Simulation summary

With DFT-r2SCAN, we obtain for K2NiF4-type Ca2GeO4 an electronic dielectric constant of 3.68, a lowest Γ-point optical vibrational wavenumber of 155 cm-1, an ω_max(Γ) with LO–TO splitting of 808 cm-1 and a mean infrared-active phonon frequency of 187 cm-1.